Simulation summary

r2SCAN+U+rVV10 gives Na3Fe2Cl8 (C2/m) (remark: has imaginary modes) a min. phonon freq. (imag. as negative) of -144 cm-1.